YZnGe in P63/mmc was studied in r²SCAN, where its bulk modulus B equals 85 GPa.

Within PET-OMAD-S (machine-learned potential), WMo3V6 in Amm2, no. 38 is found to have a bulk modulus B of 206 GPa.

SnCsSb in P63mc, no. 186 was studied in GGA-PBEsol, where its bulk modulus B equals 23 GPa.

MgCu2I4 in I-42m, no. 121 was studied in r2SCAN+rVV10, where its bulk modulus B equals 25 GPa.

Within r2SCAN+rVV10, NbSe2Br2 in P-1, no. 2 is found to have a bulk modulus B of 27 GPa.

Within PET-MAD-S 1.6 (machine-learned potential), MoPtO4 in P-1, no. 2 is found to have a bulk modulus B of 226 GPa.

Within r2SCAN+rVV10, RaAl2O4 in P6322 is found to have a bulk modulus B of 96 GPa.

PdCaSr3 in C2/m, no. 12 was studied in r²SCAN, where its bulk modulus B equals 18 GPa.